Simulation summary

CeCuSi (space group No. 194) | r2SCAN | density of electronic states at εF: 0.60 per eV per atom
CaCoIr (space group No. 74) | r2SCAN | density of electronic states at εF: 0.57 per eV per atom
CaPt2As2 (space group No. 129) | r2SCAN | density of electronic states at εF: 0.52 per eV per atom
MnRhTiTe4 (space group No. 1) | r2SCAN | density of electronic states at εF: 0.36 per eV per atom